monoclinic Au₂ZnSnSeTe₃ (space group Cm, monoclinic) by HSE06 hybrid DFT -> unit cell volume (Z = 2) 483.7 Å³, volume per atom 30.23 Å³